At the MACE-MPA-0 (machine-learned potential) level, MgZn5Se6 (space group R3) shows a unit-cell volume (hexagonal axes) of 876.3 Å³ and a number of atoms in the cell of 36.

At the rev-vdW-DF2 level, tungsten molybdenum sulfide (W3MoS8) (space group Imm2) shows a unit-cell volume of 430.8 Å³, a number of formula units Z of 2 and a volume per atom of 17.95 Å³.